| Formula | Space group | Functional | Result |
|---|---|---|---|
| K2SbOF5 | P4nc | r²SCAN+rVV10 | cell volume 297.9 Å³; number of formula units Z 2 |
| L1₂-ordered Pt3Ag | - | r2SCAN | cell volume (Z = 1) 62.61 Å³ |
| hexagonal molybdenum phosphide | - | HSE06 | cell volume 28.13 Å³; number of formula units Z 1 |
| RbBr2F | P4/mmm, No. 123 | r²SCAN+rVV10 | cell volume (4 atoms) 115.1 Å³; volume per atom 28.78 Å³ |
| Al2NP | R3m, No. 160 | PBE | cell volume (hexagonal axes, 24 atoms) 367.5 Å³ |
| PdPtSe2O6 | P-1, No. 2 | r²SCAN+rVV10 | cell volume 149.0 Å³; number of formula units Z 1 |
| SrRu2P2 | I4/mmm, No. 139 | r2SCAN | cell volume (Z = 2) 184.0 Å³ |
| In4As3Sb | R3m, No. 160 | LDA | cell volume (hexagonal axes) 699.0 Å³; number of formula units Z 3 |